Simulation summary

Compound; Symmetry; Method; Formation energy [eV/atom]
Ni2HfSi2; P4/nmm, no. 129; PET-OMat-S (machine-learned potential); -0.75